DFT (r2SCAN) gives NaVOF4·H2O (#33) a B/G of 1.91, a longitudinal wave velocity of 3.62 km s⁻¹, a S-wave velocity VS of 2.01 km s⁻¹, an average sound speed v_avg of 2.24 km s⁻¹, a T_Debye of 296 K and a κ_min of 0.84 W/mK.
DFT (r2SCAN) predicts that Ru1 S8 Ta4 (#194) (remark: metallic, and in good metals electrons carry most of the heat) has a B/G of 1.40, a longitudinal wave velocity of 5.23 km s⁻¹, a S-wave velocity VS of 3.16 km s⁻¹, an average sound speed v_avg of 3.50 km s⁻¹, a T_Debye of 400 K and a κ_min of 0.95 W/mK.
DFT (r2SCAN) predicts that Co1 Mn1 (#221) (remark: metallic, and in good metals electrons carry most of the heat) has a B/G of 1.76, a longitudinal wave velocity of 6.61 km s⁻¹, a S-wave velocity VS of 3.76 km s⁻¹, an average sound speed v_avg of 4.18 km s⁻¹, a T_Debye of 551 K and a κ_min of 1.5 W/mK.
DFT (r2SCAN) predicts that Fe1 Si1 Zr1 (#62) (remark: metallic, and in good metals electrons carry most of the heat) has a B/G of 1.56, a longitudinal wave velocity of 6.70 km s⁻¹, a S-wave velocity VS of 3.94 km s⁻¹, an average sound speed v_avg of 4.37 km s⁻¹, a T_Debye of 522 K and a κ_min of 1.3 W/mK.
DFT (r2SCAN) gives Ir1 Mg4 Pd3 (#123) (remark: metallic, and in good metals electrons carry most of the heat) a B/G of 2.49, a longitudinal wave velocity of 4.66 km s⁻¹, a S-wave velocity VS of 2.38 km s⁻¹, an average sound speed v_avg of 2.67 km s⁻¹, a T_Debye of 319 K and a κ_min of 0.85 W/mK.
r²SCAN+rVV10 predicts that Pt1 Rb2 Te2 (#71) has a B/G of 2.65, a longitudinal wave velocity of 2.61 km s⁻¹, a S-wave velocity VS of 1.31 km s⁻¹, an average sound speed v_avg of 1.47 km s⁻¹, a T_Debye of 135 K and a κ_min of 0.28 W/mK.
DFT (r2SCAN) predicts that Al3 Co1 Sc8 (#186) (remark: metallic, and in good metals electrons carry most of the heat) has a B/G of 1.47, a longitudinal wave velocity of 6.38 km s⁻¹, a S-wave velocity VS of 3.81 km s⁻¹, an average sound speed v_avg of 4.22 km s⁻¹, a T_Debye of 458 K and a κ_min of 1.0 W/mK.
DFT (r2SCAN) predicts that Au1 Ni1 Pt4 (#123) (remark: metallic, and in good metals electrons carry most of the heat) has a B/G of 3.49, a longitudinal wave velocity of 4.11 km s⁻¹, a S-wave velocity VS of 1.87 km s⁻¹, an average sound speed v_avg of 2.11 km s⁻¹, a T_Debye of 255 K and a κ_min of 0.72 W/mK.